formula & symmetry & theory & remark & result \\
\hline
orthorhombic HfGe₂SiO₈ & C222, No. 21 & PBE & - & unit-cell volume (24 atoms) 266.5 Å³ \\
BeAgAuSiS4 & I-4 & r2SCAN+SOC & - & unit-cell volume 302.1 Å³; number of formula units Z 2; volume per atom 18.88 Å³ \\
RbCoNiAl9 & P-6m2 & r2SCAN & - & unit-cell volume 213.7 Å³; number of atoms in the cell 12; volume per atom 17.81 Å³ \\
MgScGaS4 & Imma & r2SCAN & - & unit-cell volume 563.9 Å³; number of atoms in the cell 28 \\
monoclinic Ga₂Ag₂STe₃ & C2, No. 5 & PBEsol & - & unit-cell volume 437.1 Å³; number of formula units Z 2 \\
cubic tungstia & - & PBE & - & unit-cell volume 55.95 Å³; number of formula units Z 1 \\
monoclinic MgCr₃O₁₃P₃ & P2₁/m, No. 11 & r2SCAN+U & - & unit-cell volume 457.2 Å³; number of atoms in the cell 40; volume per atom 11.43 Å³ \\
monoclinic RhLaBa₂O₆ & C2/m, No. 12 & MACE-MPA-0 (machine-learned potential) & - & unit-cell volume (20 atoms) 322.3 Å³ \\
tetragonal Ni₂MnCo₂Ru₅ & P4/mmm, No. 123 & PBEsol & - & unit-cell volume (Z = 1) 121.2 Å³ \\
tetragonal CdAuCuSiTe₄ & I4̄, No. 82 & HSE06 & - & unit-cell volume (16 atoms) 472.0 Å³; volume per atom 29.50 Å³ \\
orthorhombic YAlO₃ (yttrium monoaluminate) & Imma, No. 74 & PBE & - & unit-cell volume (20 atoms) 208.7 Å³; volume per atom 10.43 Å³ \\
orthorhombic IBr₂Cl & Pmma, No. 51 & rev-vdW-DF2 & - & unit-cell volume 260.3 Å³; number of atoms in the cell 8 \\
kotoite (Mg₃B₂O₆) & - & PBEsol & - & unit-cell volume 204.0 Å³; number of atoms in the cell 22 \\
orthorhombic TaSe & Pnma, No. 62 & r2SCAN+rVV10 & - & unit-cell volume 145.5 Å³; number of formula units Z 4; volume per atom 18.19 Å³ \\
orthorhombic Mn₂Gd₂Si₅Ge & Amm2, No. 38 & HSE03 & doubtful & unit-cell volume 356.8 Å³; number of atoms in the cell 20; volume per atom 17.84 Å³ \\
monoclinic ScTl₃Cl₆ & P2₁/c, No. 14 & r2SCAN & - & unit-cell volume 606.8 Å³; number of atoms in the cell 20 \\